DFT results

- MoCuAl2 (P4/mmm): PBEsol cell volume V (4 atoms) 55.17 Å³, volume per atom 13.79 Å³
- Cd5SSe2Te2 (Imm2): PBEsol cell volume V 595.4 Å³, number of atoms in the cell 20
- C15 HfFe2 (Fd-3m): r2SCAN conventional cell volume 347.5 Å³, number of atoms in the cell 24
- Sr2LaPuO6 (P2_1/c): r2SCAN+U conventional cell volume 324.0 Å³, number of atoms in the cell 20, volume per atom 16.20 Å³
- Mo3Si4 (I4/mmm): r2SCAN unit cell volume 191.5 Å³, number of formula units Z 2, volume per atom 13.68 Å³
- CuSbF2Br2 (Pmn2_1): PBE+D3(BJ) unit cell volume 240.1 Å³, number of atoms in the cell 12
- AsTe (F-43m): PBEsol unit-cell volume (Z = 4) 277.8 Å³
- InAl3P4 (P-43m): HSE06 unit cell volume 173.5 Å³, number of formula units Z 1
- HfTaW2C4 (C2/m): PBEsol cell volume (16 atoms) 173.6 Å³
- Zr6NiZn (Pm-3): PBEsol cell volume V (Z = 1) 155.1 Å³
- cubic perovskite strontium hafnium oxide: PET-OMat-S (machine-learned potential) cell volume V (Z = 1) 70.86 Å³
- CuGaO2 (copper(I) gallium oxide) (R3m): PBEsol cell volume (hexagonal axes, 12 atoms) 142.0 Å³
- WRuNi2 (I-4m2): LAK conventional cell volume (Z = 2) 104.8 Å³
- MgAl2Te4 (Fd-3m): r2SCAN+rVV10 unit cell volume 1607 Å³, number of atoms in the cell 56, volume per atom 28.70 Å³
- hexagonal Laves phase Be2W: r2SCAN unit cell volume (12 atoms) 124.7 Å³, volume per atom 10.39 Å³
- K3Pd6B2 (R-3m): r2SCAN unit cell volume (hexagonal axes, 33 atoms) 668.2 Å³
- VCoAl5 (P4/mmm): r2SCAN volume of the conventional unit cell (7 atoms) 103.5 Å³, volume per atom 14.78 Å³
- Ni3Zn3Ga (R-3m): r2SCAN unit-cell volume (hexagonal axes) 271.3 Å³, number of formula units Z 3, volume per atom 12.92 Å³
- Ba5Ge3F (I4/mcm): r2SCAN unit cell volume 1206 Å³, number of formula units Z 4, volume per atom 33.50 Å³
- BiNbO4 (bismuth orthoniobate) (Pnna): r2SCAN unit-cell volume 336.0 Å³, number of atoms in the cell 24, volume per atom 14.00 Å³
- Cd3SSe2 (Cmc2_1): Stillinger-Weber (force field) volume of the conventional unit cell 640.7 Å³, number of atoms in the cell 24
- PbB2Se3S (C2): LDA cell volume (14 atoms) 282.8 Å³
- CoV2S6 (C2/m): rev-vdW-DF2 unit cell volume (Z = 2) 303.9 Å³
- HfTa2Rh3Zn6 (Cmm2): r2SCAN cell volume (24 atoms) 361.4 Å³, volume per atom 15.06 Å³
- ScNi3PtAu (R3m): r2SCAN+rVV10 cell volume (hexagonal axes) 248.0 Å³, number of formula units Z 3
- NbW2Pd3 (P4/mmm): vdW-DF3-opt2 unit cell volume (6 atoms) 92.54 Å³
- YPd2Ge2 (I4/mmm): r2SCAN+rVV10 conventional cell volume 180.3 Å³, number of formula units Z 2
- Ti9O2N4 (C2/m): r2SCAN volume of the unit cell 337.8 Å³, number of atoms in the cell 30
- Hg2AsI (R3m): PBE+D3(BJ) conventional cell volume (hexagonal axes, 12 atoms) 405.9 Å³
- InAl3Ga3P4Sb3 (Cm): PBEsol conventional cell volume 678.3 Å³, number of atoms in the cell 28, volume per atom 24.23 Å³
- Zr2GeAsTe2 (P-4m2): PBEsol volume of the conventional unit cell 127.5 Å³, number of atoms in the cell 6
- Rb2MoSe4 (Pnma): r2SCAN+rVV10 unit-cell volume 913.9 Å³, number of formula units Z 4